Simulation summary

r²SCAN gives MgNiIn (Pnma) a volume of the unit cell (Z = 4) of 225.5 Å³.
PBEsol gives BaSrPdAl (R3m) a unit cell volume (hexagonal axes, 12 atoms) of 418.9 Å³.
r²SCAN gives BaSrAsBr (R3m) a unit cell volume (hexagonal axes, 12 atoms) of 434.8 Å³ and a volume per atom of 36.23 Å³.
HSE06 predicts that GeNbSi2C3Sn (Cm) has a unit cell volume (16 atoms) of 242.1 Å³.
r²SCAN gives Fe<sub>4</sub>Co<sub>3</sub>Pt (R-3m) a volume of the unit cell (hexagonal axes) of 292.8 Å³ and a number of formula units Z of 3.
PBEsol predicts that ordered PbHf<sub>0.5</sub>Ti<sub>0.5</sub>O<sub>3</sub> (P4/mmm) has a volume of the conventional unit cell (10 atoms) of 129.5 Å³.
rev-vdW-DF2 predicts that InSeS (P2<sub>1</sub>/c) has a volume of the conventional unit cell of 310.8 Å³ and a number of formula units Z of 4.
HSE06 predicts that InCu<sub>2</sub>Bi (Pmmn) has a unit cell volume of 161.8 Å³, a number of formula units Z of 2 and a volume per atom of 20.22 Å³.
r²SCAN predicts that TaWAs<sub>2</sub> (Pmn2<sub>1</sub>) has a unit cell volume (8 atoms) of 137.1 Å³.
PBEsol+D3(BJ) predicts that LiAlSe2 (R3m, rhombohedral) has a volume of the unit cell (hexagonal axes) of 261.6 Å³, a number of atoms in the cell of 12 and a volume per atom of 21.80 Å³.
r2SCAN+rVV10 gives Nb<sub>2</sub>VS<sub>4</sub> (Pmmn) a unit cell volume of 478.2 Å³, a number of atoms in the cell of 28 and a volume per atom of 17.08 Å³.
PET-OMat-S (machine-learned potential) gives NaMnO2 (P-1) a cell volume V of 45.33 Å³ and a number of formula units Z of 1.